cubic AlSb (110) covered by orthorhombic Zr3AlN (001) by r2SCAN+rVV10 => minimum interfacial distance 2.65 angstrom, interface dipole Δ -0.71 eV
cubic AlSb (100) covered by orthorhombic ScGe2 (010) by r2SCAN+rVV10 => minimum interfacial distance 2.53 angstrom, interface dipole Δ -0.07 eV
hexagonal BN (0001) covered by cubic Au (111) by r2SCAN+rVV10 => minimum interfacial distance 3.34 angstrom, interface dipole Δ 0.757 eV
tetragonal LiOH (001) covered by rhombohedral LaAlO3 (01-12) by r2SCAN+rVV10 => minimum interfacial distance 0.995 angstrom
Fd-3m ScNi2(111) on P42/mbc SeO2(100) by r2SCAN+rVV10 => minimum interfacial distance 1.86 angstrom, interface dipole Δ -3.07 eV
orthorhombic Si2N2O (010) covered by orthorhombic Cu3Al (100) by r2SCAN+rVV10 => minimum interfacial distance 1.84 angstrom, interface dipole Δ -0.75 eV
P63/mmc ZrNi3(10-10) on P3121 Se(10-10) by r2SCAN+rVV10 => minimum interfacial distance 2.26 angstrom, interface dipole Δ -0.03 eV
cubic SrHg (100) covered by tetragonal CoGa3 (100), fit 2 by r2SCAN+rVV10 => minimum interfacial distance 2.97 angstrom